Calculated properties

## monoclinic Mg5ZnO6 in C2/m, monoclinic, window: 150 250
r2SCAN results
frequency of the most intense IR-active phonon from 150 to 250 cm⁻¹: 192 cm-1
maximum IR mode intensity (150–250 cm⁻¹): 97 km/mol per formula unit
ΣI_IR/V (150–250 cm⁻¹): 2.37 km/mol per Å³
relative contribution of the most intense infrared peak in the range 150–250 cm⁻¹ to the total intensity of the whole spectrum: 1 %
maximum phonon frequency ω_max at the Gamma point (no NAC): 575 cm-1